First-principles data

Crystal  Symmetry  Case  Theory  Remark  Result  experiment
LaPO₄  I4₁/a  fixed LaAsO₄ cell  r2SCAN+D3(BJ)-ATM  -  static permittivity 22.1  unstrained LaPO4 (P21/c): static permittivity 11.1 (ceramic, at microwave frequency)
ScPd₆In₈  R3̄  -  DFT-r2SCAN  -  interband ε2 (0.5 eV) 70; interband ε2 (0.75 eV) 35; interband ε2 (1 eV) 23; interband ε2 (1.25 eV) 18; interband ε2 (1.5 eV) 20; interband ε2 (2 eV) 24  -
TaW₃SSe₇  Cm  neutral selenium-site vacancy (site 3 of 7), supercell of 24 atoms  rVV10  -  density of states within about 0.4 eV of the Fermi level 0.163 states/eV per atom  -
amorphous Hf₂₁.₁La₁₄.₇O₆₄.₂  -  -  r2SCAN+rVV10  a learned potential made the glass; this method failed its lab check; its conductivities tend to be low  Allen-Feldman thermal conductivity (600 K) 0.881 W/(m K)  -